Calculated properties

Formula & Symmetry & System & Method & Result \\
\hline
CoPd2Te2 & Ibam & - & PBEsol+DMFT at 600 K with a fixed double counting & minimum of the magnetic-ion character at the VBM and at the CBM (DMFT, 0 if gapless or if the gap is set by a wide band) 0.0 % \\
CaCoH3 & Pm-3m & double counting: following, kelvin: 600 & PBEsol+DMFT at 600 K & minimum of the magnetic-ion character at the VBM and at the CBM (DMFT, 0 if gapless or if the gap is set by a wide band) 0.0 % \\
2H-BaMnO3 & P63/mmc & - & PBEsol+DMFT at 600 K & minimum of the magnetic-ion character at the VBM and at the CBM (DMFT, 0 if gapless or if the gap is set by a wide band) 65 %; average long-lived magnetic moment of the Mn atoms from DMFT 2.9 μ_B \\
vanadium(IV) bromide (VBr4) & Cmmm & u: 7.0, double counting: following, kelvin: 600 & PBEsol+DMFT at 600 K with U = 7 eV & minimum of the magnetic-ion character at the VBM and at the CBM (DMFT, 0 if gapless or if the gap is set by a wide band) 0.0 % \\
NiCoSe2 & P-3m1 & double counting: fixed, kelvin: 600 & PBEsol+DMFT at 600 K with a fixed double counting & minimum of the magnetic-ion character at the VBM and at the CBM (DMFT, 0 if gapless or if the gap is set by a wide band) 0.0 % \\
Sc2FeSi2 & C2/m & double counting: fixed, kelvin: 600 & PBEsol+DMFT at 600 K with a fixed double counting & minimum of the magnetic-ion character at the VBM and at the CBM (DMFT, 0 if gapless or if the gap is set by a wide band) 0.0 %; average long-lived magnetic moment of the Fe atoms from DMFT 0.4 μ_B \\
Fe3(H2PO4)(PO4)(OH)5·H2O & Cm & double counting: following, kelvin: 600 & PBEsol+DMFT at 600 K & minimum of the magnetic-ion character at the VBM and at the CBM (DMFT, 0 if gapless or if the gap is set by a wide band) 46 % \\
FeIr & Pm-3m & double counting: fixed, kelvin: 600 & PBEsol+DMFT at 600 K with a fixed double counting & minimum of the magnetic-ion character at the VBM and at the CBM (DMFT, 0 if gapless or if the gap is set by a wide band) 0.0 % \\
L12 TaCo3 & - & double counting: fixed, kelvin: 600 & PBEsol+DMFT at 600 K with a fixed double counting & minimum of the magnetic-ion character at the VBM and at the CBM (DMFT, 0 if gapless or if the gap is set by a wide band) 0.0 % \\
ScCrFeSi2 & I-4m2 & double counting: fixed, kelvin: 600 & PBEsol+DMFT at 600 K with a fixed double counting & minimum of the magnetic-ion character at the VBM and at the CBM (DMFT, 0 if gapless or if the gap is set by a wide band) 0.0 % \\
CaMoO3 & Imma & double counting: following, kelvin: 600 & PBEsol+DMFT at 600 K & minimum of the magnetic-ion character at the VBM and at the CBM (DMFT, 0 if gapless or if the gap is set by a wide band) 0.0 % \\
filled skutterudite Fe4TlSb12 & - & double counting: fixed, kelvin: 600 & PBEsol+DMFT at 600 K with a fixed double counting & minimum of the magnetic-ion character at the VBM and at the CBM (DMFT, 0 if gapless or if the gap is set by a wide band) 0.0 % \\
ZrTiFe2Sb2 & P-4m2 & double counting: fixed, kelvin: 600 & PBEsol+DMFT at 600 K with a fixed double counting & minimum of the magnetic-ion character at the VBM and at the CBM (DMFT, 0 if gapless or if the gap is set by a wide band) 0.0 % \\
LuCrO3 & R3c & double counting: following, kelvin: 600 & PBEsol+DMFT at 600 K & minimum of the magnetic-ion character at the VBM and at the CBM (DMFT, 0 if gapless or if the gap is set by a wide band) 79 %; average long-lived magnetic moment of the Cr atoms from DMFT 2.9 μ_B \\
Sc2Fe3Co & R-3m & double counting: fixed, kelvin: 600 & PBEsol+DMFT at 600 K with a fixed double counting & minimum of the magnetic-ion character at the VBM and at the CBM (DMFT, 0 if gapless or if the gap is set by a wide band) 0.0 % \\
vanadium(IV) telluride (VTe2) & R3m & double counting: fixed, kelvin: 600 & PBEsol+DMFT at 600 K with a fixed double counting & minimum of the magnetic-ion character at the VBM and at the CBM (DMFT, 0 if gapless or if the gap is set by a wide band) 0.0 % \\
paramontroseite vanadium(IV) oxide & Pnma & double counting: following, kelvin: 600 & PBEsol+DMFT at 600 K & minimum of the magnetic-ion character at the VBM and at the CBM (DMFT, 0 if gapless or if the gap is set by a wide band) 0.0 % \\
VSeS & P3m1 & double counting: fixed, kelvin: 600 & PBEsol+DMFT at 600 K with a fixed double counting & minimum of the magnetic-ion character at the VBM and at the CBM (DMFT, 0 if gapless or if the gap is set by a wide band) 0.0 % \\
Ni9H & I4/mmm & double counting: fixed, kelvin: 600 & PBEsol+DMFT at 600 K with a fixed double counting & minimum of the magnetic-ion character at the VBM and at the CBM (DMFT, 0 if gapless or if the gap is set by a wide band) 0.0 % \\
nickelous oxide (NiO) & P63/mmc & double counting: following, kelvin: 600 & PBEsol+DMFT at 600 K & minimum of the magnetic-ion character at the VBM and at the CBM (DMFT, 0 if gapless or if the gap is set by a wide band) 0.0 % \\
LaNiO3 & Pm-3m & double counting: following, kelvin: 600 & PBEsol+DMFT at 600 K & minimum of the magnetic-ion character at the VBM and at the CBM (DMFT, 0 if gapless or if the gap is set by a wide band) 0.0 % \\
vanadium(IV) fluoride (VF4) & P21/c & double counting: following, kelvin: 600 & PBEsol+DMFT at 600 K & minimum of the magnetic-ion character at the VBM and at the CBM (DMFT, 0 if gapless or if the gap is set by a wide band) 87 % \\
Fe4AlGe3 & R3 & double counting: fixed, kelvin: 600 & PBEsol+DMFT at 600 K with a fixed double counting & minimum of the magnetic-ion character at the VBM and at the CBM (DMFT, 0 if gapless or if the gap is set by a wide band) 0.0 % \\
BaTiFeAs2 & I-4m2 & double counting: fixed, kelvin: 600 & PBEsol+DMFT at 600 K with a fixed double counting & minimum of the magnetic-ion character at the VBM and at the CBM (DMFT, 0 if gapless or if the gap is set by a wide band) 0.0 % \\
Y2Mn6O9 & P-31m & double counting: following, kelvin: 600 & PBEsol+DMFT at 600 K & minimum of the magnetic-ion character at the VBM and at the CBM (DMFT, 0 if gapless or if the gap is set by a wide band) 0.0 %; average long-lived magnetic moment of the Mn atoms from DMFT 4.8 μ_B \\
Ac2CuO4 & I4/mmm & double counting: fixed, kelvin: 600 & PBEsol+DMFT at 600 K with a fixed double counting & minimum of the magnetic-ion character at the VBM and at the CBM (DMFT, 0 if gapless or if the gap is set by a wide band) 0.0 % \\
LaMn2As2 & I4/mmm & double counting: fixed, kelvin: 600 & PBEsol+DMFT at 600 K with a fixed double counting & minimum of the magnetic-ion character at the VBM and at the CBM (DMFT, 0 if gapless or if the gap is set by a wide band) 0.0 % \\
manganic oxide (Mn2O3) & R-3 & double counting: fixed, kelvin: 600 & PBEsol+DMFT at 600 K with a fixed double counting & minimum of the magnetic-ion character at the VBM and at the CBM (DMFT, 0 if gapless or if the gap is set by a wide band) 0.0 % \\
ScVAs & I4/mmm & double counting: fixed, kelvin: 600 & PBEsol+DMFT at 600 K with a fixed double counting & minimum of the magnetic-ion character at the VBM and at the CBM (DMFT, 0 if gapless or if the gap is set by a wide band) 0.0 % \\
CsCrSe2 & R-3m & double counting: following, kelvin: 600 & PBEsol+DMFT at 600 K & minimum of the magnetic-ion character at the VBM and at the CBM (DMFT, 0 if gapless or if the gap is set by a wide band) 44 %; average long-lived magnetic moment of the Cr atoms from DMFT 3.3 μ_B \\
LiCoF4 & P21/c & double counting: following, kelvin: 600 & PBEsol+DMFT at 600 K & minimum of the magnetic-ion character at the VBM and at the CBM (DMFT, 0 if gapless or if the gap is set by a wide band) 91 % \\
ThMnCo4 & Cmmm & double counting: fixed, kelvin: 600 & PBEsol+DMFT at 600 K with a fixed double counting & minimum of the magnetic-ion character at the VBM and at the CBM (DMFT, 0 if gapless or if the gap is set by a wide band) 0.0 % \\